Simulation summary

crystal	functional	result
monolayer HfSe2/Pb(111) interface	r2SCAN+rVV10	unrelaxed work of separation 0.450 J/m²; spacing 3.216 Å; work function of the contact 3.858 eV; change of vacuum level on adding the sheet 1.037 eV
monolayer ZrS2/Cd(0001) interface	r2SCAN+rVV10	unrelaxed work of separation 0.620 J/m²; spacing 2.962 Å; work function of the contact 3.909 eV; change of vacuum level on adding the sheet 1.320 eV
monolayer arsenene/PtTe interface	r2SCAN+rVV10	unrelaxed work of separation 0.331 J/m²; spacing 3.285 Å; work function of the contact 4.763 eV; change of vacuum level on adding the sheet -0.075 eV
monolayer PtS2/PtTe interface	r2SCAN+rVV10	unrelaxed work of separation 0.333 J/m²; spacing 3.254 Å; work function of the contact 4.772 eV; change of vacuum level on adding the sheet 0.392 eV
monolayer GaS/Zn(0001) interface	r2SCAN+rVV10	unrelaxed work of separation 0.309 J/m²; spacing 3.39 Å; work function of the contact 4.31 eV; change of vacuum level on adding the sheet -0.121 eV
monolayer Bi2Se3 on RuO2(110)	r2SCAN+rVV10	unrelaxed work of separation 0.393 J/m²; spacing 2.19 Å; work function of the contact 5.47 eV; change of vacuum level on adding the sheet -0.110 eV
monolayer SnSe2/Nb2CS2 interface	r2SCAN+rVV10	unrelaxed work of separation 0.266 J/m²; spacing 3.329 Å; work function of the contact 5.805 eV; change of vacuum level on adding the sheet -0.123 eV
monolayer MoSi2N4 on Pt(111)	r2SCAN+rVV10	unrelaxed work of separation 0.552 J/m²; spacing 3.11 Å; work function of the contact 5.82 eV; change of vacuum level on adding the sheet -0.921 eV
monolayer InSe on Bi(0001)	r2SCAN+rVV10	unrelaxed work of separation 0.249 J/m²; spacing 3.30 Å; work function of the contact 4.13 eV; change of vacuum level on adding the sheet 0.201 eV
monolayer arsenene/NiTe2 interface	r2SCAN+rVV10	unrelaxed work of separation 0.284 J/m²; spacing 3.358 Å; work function of the contact 4.653 eV; change of vacuum level on adding the sheet -0.175 eV
monolayer MoTe2/Cu(100) interface	r2SCAN+rVV10	unrelaxed work of separation 1.00 J/m²; spacing 2.51 Å; work function of the contact 4.66 eV